Computed values

Task: estimate the r2SCAN result for Al1 As1 Zr4 in P4/mcc, No. 124.
Answer: absolute value of the nuclear quadrupole coupling constant of aluminum 4.52 MHz, highest NQR transition frequency for Al 1.36 MHz, zz component of the As electric-field-gradient tensor in its principal axis system 18.2 ×10²¹ V/m², As-site field-gradient asymmetry parameter 0.00, absolute value of the nuclear quadrupole coupling constant of arsenic 137 MHz and highest NQR transition frequency for As 68.5 MHz

Task: estimate the r²SCAN+rVV10 result for ordered Cs2Rb0.5K0.5As in P-6m2, No. 187.
Answer: absolute value of the nuclear quadrupole coupling constant of potassium 6.00 MHz and highest NQR transition frequency for K 3.00 MHz

Task: estimate the r2SCAN result for Y3Rh2IrIn3 in P-62m.
Answer: absolute value of the nuclear quadrupole coupling constant of indium 56.2 MHz and highest NQR transition frequency for In 8.66 MHz

Q: What does r²SCAN+U give for Ca1 Fe1 La1 O6 Ta1 in Pc, No. 7?
A: The absolute value of the nuclear quadrupole coupling constant of lanthanum is 54.1 MHz, the highest NQR transition frequency for La is 11.4 MHz, the zz component of the Fe electric-field-gradient tensor in its principal axis system is 17.2 ×10²¹ V/m², the Fe-site field-gradient asymmetry parameter is 0.16, the zz component of the Ta electric-field-gradient tensor in its principal axis system is -5.05 ×10²¹ V/m² and the Ta-site field-gradient asymmetry parameter is 0.94.

Q: What does r²SCAN+U give for Co2 Cu1 F6 in P4_2/mnm, No. 136?
A: The absolute value of the nuclear quadrupole coupling constant of cobalt is 95.0 MHz and the highest NQR transition frequency for Co is 20.2 MHz.

Q: What does r²SCAN+rVV10 give for C20H36BrCuN4 in I-4m2, No. 119?
A: The absolute value of the nuclear quadrupole coupling constant of copper is 0.622 MHz, the highest NQR transition frequency for Cu is 0.311 MHz, the zz component of the Br electric-field-gradient tensor in its principal axis system is -2.19 ×10²¹ V/m², the Br-site field-gradient asymmetry parameter is 0.00, the absolute value of the nuclear quadrupole coupling constant of bromine is 16.4 MHz and the highest NQR transition frequency for Br is 8.19 MHz.

Q: What does r2SCAN give for SrMg2Ga in Cmcm?
A: The absolute value of the nuclear quadrupole coupling constant of magnesium is 2.93 MHz, the highest NQR transition frequency for Mg is 0.872 MHz, the zz component of the Ga electric-field-gradient tensor in its principal axis system is -2.08 ×10²¹ V/m², the Ga-site field-gradient asymmetry parameter is 0.95, the absolute value of the nuclear quadrupole coupling constant of gallium is 8.62 MHz and the highest NQR transition frequency for Ga is 4.92 MHz.

Q: What does r²SCAN+rVV10 give for HfNTe in Pmmn?
A: The absolute value of the nuclear quadrupole coupling constant of nitrogen is 0.385 MHz, the highest NQR transition frequency for N is 0.376 MHz, the zz component of the Te electric-field-gradient tensor in its principal axis system is 45.8 ×10²¹ V/m² and the Te-site field-gradient asymmetry parameter is 0.81.

Task: estimate the r²SCAN+U result for Ba1 Bi1 Cu1 La1 O5 in P4mm, No. 99.
Answer: absolute value of the nuclear quadrupole coupling constant of lanthanum 41.1 MHz, highest NQR transition frequency for La 8.80 MHz, zz component of the Bi electric-field-gradient tensor in its principal axis system -11.6 ×10²¹ V/m², Bi-site field-gradient asymmetry parameter 0.00, absolute value of the nuclear quadrupole coupling constant of bismuth 119 MHz and highest NQR transition frequency for Bi 19.8 MHz

Task: estimate the r2SCAN result for Ag3TeS in R-3.
Answer: absolute value of the nuclear quadrupole coupling constant of sulfur 33.4 MHz and highest NQR transition frequency for S 16.7 MHz

Q: What does r2SCAN give for Ca1 La3 Ru1 in Pmmm, No. 47?
A: The absolute value of the nuclear quadrupole coupling constant of ruthenium is 7.36 MHz and the highest NQR transition frequency for Ru is 2.02 MHz.

Q: What does r²SCAN+rVV10 give for Ce3 Hf1 K3 Se8 in R-3m, No. 166?
A: The absolute value of the nuclear quadrupole coupling constant of hafnium is 50.6 MHz and the highest NQR transition frequency for Hf is 10.8 MHz.

Task: estimate the r2SCAN result for Cl6 Li1 Na1 Os1 in P-31c, No. 163.
Answer: absolute value of the nuclear quadrupole coupling constant of lithium 0.017 MHz, highest NQR transition frequency for Li 0.008 MHz, zz component of the Cl electric-field-gradient tensor in its principal axis system 18.1 ×10²¹ V/m², Cl-site field-gradient asymmetry parameter 0.33, absolute value of the nuclear quadrupole coupling constant of chlorine 35.7 MHz and highest NQR transition frequency for Cl 18.2 MHz

Task: estimate the r2SCAN result for Cu1 La1 S2 Se1 Sn1 in Cmcm, No. 63.
Answer: absolute value of the nuclear quadrupole coupling constant of copper 11.2 MHz, highest NQR transition frequency for Cu 6.29 MHz, zz component of the Sn electric-field-gradient tensor in its principal axis system 2.89 ×10²¹ V/m², Sn-site field-gradient asymmetry parameter 0.98, zz component of the Se electric-field-gradient tensor in its principal axis system -14.4 ×10²¹ V/m² and Se-site field-gradient asymmetry parameter 0.26

Task: estimate the r2SCAN result for CrGa2Al8 in C2/m.
Answer: absolute value of the nuclear quadrupole coupling constant of gallium 6.10 MHz and highest NQR transition frequency for Ga 3.06 MHz

Task: estimate the r2SCAN result for Ca1 Ge1 Ru1 in P4/nmm, No. 129.
Answer: absolute value of the nuclear quadrupole coupling constant of ruthenium 89.5 MHz, highest NQR transition frequency for Ru 26.9 MHz, zz component of the Ge electric-field-gradient tensor in its principal axis system 0.87 ×10²¹ V/m², Ge-site field-gradient asymmetry parameter 0.00, absolute value of the nuclear quadrupole coupling constant of germanium 4.13 MHz and highest NQR transition frequency for Ge 0.689 MHz

Q: What does r2SCAN give for Ca1 Cs1 F5 Rb2 in Immm, No. 71?
A: The absolute value of the nuclear quadrupole coupling constant of rubidium is 15.0 MHz, the highest NQR transition frequency for Rb is 7.75 MHz, the zz component of the Ca electric-field-gradient tensor in its principal axis system is 0.93 ×10²¹ V/m², the Ca-site field-gradient asymmetry parameter is 0.15, the absolute value of the nuclear quadrupole coupling constant of calcium is 0.917 MHz and the highest NQR transition frequency for Ca is 0.196 MHz.

Task: estimate the r2SCAN result for O6 Sb1 Sc1 Sr2 in I4/m, No. 87.
Answer: absolute value of the nuclear quadrupole coupling constant of scandium 1.10 MHz, highest NQR transition frequency for Sc 0.235 MHz, zz component of the Sb electric-field-gradient tensor in its principal axis system 0.82 ×10²¹ V/m², Sb-site field-gradient asymmetry parameter 0.00, absolute value of the nuclear quadrupole coupling constant of antimony 10.8 MHz and highest NQR transition frequency for Sb 3.24 MHz

Task: estimate the r2SCAN result for Ga1 Li3 Zn1 in P2_1/m, No. 11.
Answer: absolute value of the nuclear quadrupole coupling constant of gallium 5.83 MHz and highest NQR transition frequency for Ga 2.99 MHz

Task: estimate the r2SCAN result for Ca1 Nb1 O6 Sr2 in C2/m, No. 12.
Answer: absolute value of the nuclear quadrupole coupling constant of calcium 1.36 MHz, highest NQR transition frequency for Ca 0.286 MHz, zz component of the Nb electric-field-gradient tensor in its principal axis system -2.00 ×10²¹ V/m², Nb-site field-gradient asymmetry parameter 0.02, absolute value of the nuclear quadrupole coupling constant of niobium 15.5 MHz and highest NQR transition frequency for Nb 2.58 MHz

Task: estimate the r²SCAN+rVV10 result for Nb1 Te4 Zr1 in C2/m, No. 12.
Answer: absolute value of the nuclear quadrupole coupling constant of niobium 49.9 MHz and highest NQR transition frequency for Nb 8.22 MHz

Q: What does r2SCAN give for SrCu3Ge in P4/nmm?
A: The absolute value of the nuclear quadrupole coupling constant of germanium is 18.3 MHz and the highest NQR transition frequency for Ge is 3.05 MHz.

Q: What does r2SCAN give for Li1 O7 P2 Sc1 in P2_1, No. 4?
A: The absolute value of the nuclear quadrupole coupling constant of scandium is 7.03 MHz and the highest NQR transition frequency for Sc is 1.37 MHz.

Q: What does r2SCAN give for Co2 Ge1 Ni1 in I4/mmm, No. 139?
A: The absolute value of the nuclear quadrupole coupling constant of nickel is 5.16 MHz, the highest NQR transition frequency for Ni is 2.58 MHz, the zz component of the Ge electric-field-gradient tensor in its principal axis system is -1.24 ×10²¹ V/m², the Ge-site field-gradient asymmetry parameter is 0.00, the absolute value of the nuclear quadrupole coupling constant of germanium is 5.89 MHz and the highest NQR transition frequency for Ge is 0.981 MHz.

Task: estimate the r2SCAN result for Pd4 Sc2 Sn1 Zn1 in R-3m, No. 166.
Answer: absolute value of the nuclear quadrupole coupling constant of zinc 0.740 MHz, highest NQR transition frequency for Zn 0.222 MHz, zz component of the Sn electric-field-gradient tensor in its principal axis system 0.24 ×10²¹ V/m² and Sn-site field-gradient asymmetry parameter 0.00

Q: What does r²SCAN+U give for MgCrP2O7 in P21/c?
A: The absolute value of the nuclear quadrupole coupling constant of chromium is 20.5 MHz and the highest NQR transition frequency for Cr is 10.6 MHz.

Q: What does r2SCAN give for Al1 Co1 Fe4 in P4/mmm, No. 123?
A: The absolute value of the nuclear quadrupole coupling constant of aluminum is 1.44 MHz and the highest NQR transition frequency for Al is 0.432 MHz.

Task: estimate the r2SCAN result for SrGaSn3 in C2/m.
Answer: absolute value of the nuclear quadrupole coupling constant of gallium 16.8 MHz and highest NQR transition frequency for Ga 8.46 MHz

Q: What does r2SCAN give for Ba1 Ge1 O8 V2 in C2/m, No. 12?
A: The absolute value of the nuclear quadrupole coupling constant of germanium is 2.79 MHz, the highest NQR transition frequency for Ge is 0.464 MHz, the zz component of the V electric-field-gradient tensor in its principal axis system is 0.96 ×10²¹ V/m², the V-site field-gradient asymmetry parameter is 0.40, the absolute value of the nuclear quadrupole coupling constant of vanadium is 1.21 MHz and the highest NQR transition frequency for V is 0.256 MHz.

Task: estimate the r²SCAN+U+rVV10 result for Br6 Cr1 Ti1 in C2/c, No. 15.
Answer: absolute value of the nuclear quadrupole coupling constant of titanium 49.7 MHz and highest NQR transition frequency for Ti 10.6 MHz

Task: estimate the r2SCAN result for Ru4 Sn4 Sr3 in I-43m, No. 217.
Answer: absolute value of the nuclear quadrupole coupling constant of ruthenium 27.4 MHz, highest NQR transition frequency for Ru 8.22 MHz, zz component of the Sn electric-field-gradient tensor in its principal axis system -16.5 ×10²¹ V/m² and Sn-site field-gradient asymmetry parameter 0.00

Task: estimate the r²SCAN+U result for Cr1 Gd1 O6 V1 in Cc, No. 9.
Answer: absolute value of the nuclear quadrupole coupling constant of chromium 27.4 MHz, highest NQR transition frequency for Cr 13.8 MHz, zz component of the V electric-field-gradient tensor in its principal axis system 4.44 ×10²¹ V/m², V-site field-gradient asymmetry parameter 0.95, absolute value of the nuclear quadrupole coupling constant of vanadium 5.58 MHz and highest NQR transition frequency for V 1.08 MHz